Formula	Symmetry	Functional	Mean interband ε2 from 800 to 2500 nm
ZrCuAu2	Pmmn, No. 59	r²SCAN	27